Computed values

Crystal & Symmetry & System & Theory & Remark & Result \\
\hline
Cd1 F6 Mn1 Rb2 & Fm-3m, #225 & - & r2SCAN+U & - & computed band-gap energy 2.77 eV \\
BaLuCo4O7 & Cc & - & r2SCAN+U & - & formation energy relative to the convex hull 0.0 meV atom⁻¹; density 6.30 g cm⁻³ \\
open-framework Si (Si24) & - & (011) facet, Si termination above Si and Si & r2SCAN meta-GGA & - & shift of the outer Si atoms toward the vacuum, relative to the slab midplane -0.35 Å \\
Nb$_{3}$Mn/a-SiO$_{2}$ & - & - & r2SCAN with HSE06 band edges & a learned potential made the glass; doubtful & Schottky barrier to the valence band 5.36 eV \\